Q: What does r2SCAN with spin–orbit coupling give for La3 N5 Se2 Ta2 (space group I4/mmm) (remark: The undoped crystal's own electrons and holes change the coefficient by 10 μV/K or more up to 10¹⁹ per cm³ at 600 K and up to 10²⁰ at 900 K, and the second set's often at heavier doping and lower temperature too. Those values, of which some even have their sign reversed, hang on the gap, and on giving electrons and holes the same relaxation time. r2SCAN usually makes a gap too narrow. HSE06 gives these bands a gap of 0.72 eV)?
A: The undoped electrical conductivity over relaxation time along the a axis at 300 K is 0.0055 ×10¹⁸ per Ω m s, the undoped electrical conductivity over relaxation time along the a axis at 600 K is 0.31 ×10¹⁸ per Ω m s, the undoped electrical conductivity over relaxation time along the a axis at 900 K is 1.4 ×10¹⁸ per Ω m s, the relaxation-time-normalized electrical conductivity of the undoped crystal parallel to the c axis at 300 K is 0.00018 ×10¹⁸ per Ω m s, the relaxation-time-normalized electrical conductivity of the undoped crystal parallel to the c axis at 600 K is 0.013 ×10¹⁸ per Ω m s and the relaxation-time-normalized electrical conductivity of the undoped crystal parallel to the c axis at 900 K is 0.068 ×10¹⁸ per Ω m s.

Task: estimate the DFT-PBEsol result for a neutral S-on-Se antisite in Pb7 S5 Se2 (space group I4/mmm) (28-atom cell, from the pure elements).
Answer: E$_{form}$ -0.06 eV

Q: What does DFT-HSE06 give for ReCO$_{4}$N$_{3}$H$_{6}$ (space group P$\bar{1}$)?
A: The calculated energy gap is 5.02 eV.

Task: estimate the r2SCAN+rVV10 result for C13H13FO4 (space group P21).
Answer: m$_{e}$* 4.50 m_0

Q: What does r2SCAN+rVV10 give for ZrOS(110) (P2$_{1}$3) deposited on AlInN$_{2}$(100) (Pmc2$_{1}$) [wurtzite (11-20)]?
A: The W$_{sep}$ is 1.17 J/m^2, the minimum atom–atom distance between film and substrate is 1.77 Å and the dipole-induced potential shift at the interface is 0.144 eV.

Task: estimate the DFT-r2SCAN result for Cr1 H6 Ra2 (space group Fm$\bar{3}$m).
Answer: calculated energy gap 0.00 eV

Task: estimate the DFT (LDA) result for Au2 In2 Sn3 (space group I4/mmm) (remark: doubtful: it includes the strain energy of another functional's geometry).
Answer: ΔE$_{f}$ -0.03 eV per atom

Q: What does DFT-r2SCAN give for As1 Hg1 Na1 O4 (space group Cmcm)?
A: The electron density-of-states effective mass is 0.39 m_0, the conduction band effective density of states N$_{c}$ at 300 K is 6.1e+18 per cm³, the energy separation to the next conduction band is 1.77 eV, the hole mass is 1.7 m_0, the effective hole mass for density of states calculations is 3.7 m_0 and the hole effective density of states (Nv) at 300 K is 1.8e+20 per cm³.

Task: estimate the DFT-r2SCAN result for Al2 Cu4 La3 (space group C2/m) (remark: metallic, and in good metals electrons carry most of the heat).
Answer: Pugh ratio (K/G) 2.79, longitudinal sound velocity v$_{L}$ 4.04 km/s, transverse acoustic velocity 1.99 km/s, average speed of sound 2.24 km/s, θ$_{Debye}$ 240 K and κ$_{min}$ 0.58 W m⁻¹ K⁻¹

Q: What does DFT-r2SCAN give for eta-W$_{3}$Mn$_{3}$C?
A: The ω$_{max}$ is 708 1/cm, the average phonon wavenumber is 250 1/cm, the Debye temperature from the mean lattice vibrational frequency is 479 K, the largest gap in the phonon spectrum is 298 1/cm, the ZPE is 46.5 meV per atom and the c$_{v}$ at 298 K is 0.207 J g⁻¹ K⁻¹.

Q: What does r2SCAN with spin–orbit coupling give for conduction-band electrons in Al2 Ge2 O7 (space group C2/c)?
A: The absolute Seebeck coefficient S(T = 900 K) at doping level N = 1e+18 cm⁻³ is -521 uV/K, the absolute Seebeck coefficient S(T = 900 K) at doping level N = 1e+19 cm⁻³ is -325 uV/K and the absolute Seebeck coefficient S(T = 900 K) at doping level N = 1e+20 cm⁻³ is -146 uV/K.

Q: What does r2SCAN with spin–orbit coupling give for Cs3NbTe2S2 (space group Fmm2)?
A: The SOC-induced valence-band spin splitting is 16 meV, the valence-band spin-splitting coefficient α is 0.09 eV Å, the conduction-band spin splitting is 0.00 meV and the conduction-band spin-splitting coefficient α is 0.10 eV Å.

Q: What does r2SCAN+U give for Ca2CoRhO6 (space group P-1)?
A: The elastic stiffness constant C$_{44}$ is 56.0 GPa, the elastic stiffness constant C$_{55}$ is 72.0 GPa, the elastic stiffness constant C$_{66}$ is 89.1 GPa, the elastic stiffness constant C$_{14}$ is 1.0 GPa, the elastic stiffness constant C$_{15}$ is 13.2 GPa and the elastic stiffness constant C$_{16}$ is 5.5 GPa.

Q: What does r2SCAN+rVV10 give for Ag1 Br6 Li1 Sr2 (space group R3)?
A: The E(VB) − E(VB−1) is 0.00 eV.

Task: estimate the r2SCAN+DMFT at 600 K with U = 3.7 eV result for bilayer Ruddlesden-Popper Sr$_{3}$Mo$_{2}$O$_{7}$ (u: 3.7, double counting: following, bands: r2scan, kelvin: 600).
Answer: relative DMFT spectral weight of the magnetic ions at the poorer gap edge (taken as 0 for no gap or a gap set by a wide band) 0.00 %

Q: What does r2SCAN shifted to the HSE06 gap with spin–orbit coupling give for cubic Pb$_{2}$ScTaO$_{6}$?
A: The direct-transition absorption onset at α = 10 × 10⁴ cm⁻¹ is 3.96 eV, the direct absorption coefficient at 589 nm is 0.00 per μm and the ideal solar cell efficiency for a 0.5 μm thick absorber with direct absorption only is 2.5 %.